Computed values

formula	space group	case	method	remark	substitution energy [eV]
tetragonal cobalt distannide	I4/mcm	Ti_Co center, 1 in 8	AM05	doubtful: it includes the strain energy of another functional's geometry	-0.12
hexagonal Rh6BSn4	P6_3/mmc	Ga_B center, 1 in 4	MS-B86bl	doubtful: it includes the strain energy of another functional's geometry	1.87
tetragonal AgHg2InTe4	I-42m	Cd_Hg center, 1 in 8	DFT-PBEsol	-	-0.45
cubic Ti2Ir6B	Fm-3m	Nb_Ti center, 1 in 8	MACE-MPA-0 (machine-learned potential)	-	0.84
monoclinic Hf2ZrCN2	C2/m	O_N center, 1 in 10	r2SCAN+rVV10	-	-1.40
tetragonal Ti3IrRh2	P4/mmm	vanadium-on-titanium substitution (next to 8 Rh and 4 Ti), 1 in 12	r2SCAN+D3(BJ)	-	0.86
defect chalcopyrite CdAl2S4	I-4	Zn substituting for Al (site 2 of 2), 1 in 10	DFT-r2SCAN	-	2.86
Zr2Si	I4/mcm	Sn substituting for Si, 1 in 8	vdW-DF3-opt2	doubtful: it includes the strain energy of another functional's geometry	1.27
monoclinic In3Ga3Al2Sb8	Cm	Pb_Ga center (site 1 of 3), 1 in 9	r2SCAN+rVV10+SOC	doubtful: it includes the strain energy of another functional's geometry	0.99
tetragonal CuPS3	P4_2/mnm	Si_P center, 1 in 8	PET-OMat-S (machine-learned potential)	-	-1.12
YSc4Hf	Amm2	Zr substituting for Y, 1 in 6	DFT-PBEsol	-	-0.08
monoclinic scandium(III) selenide	C2/c	Pb_Sc center (site 1 of 2), 1 in 12	DFT-r2SCAN	-	4.77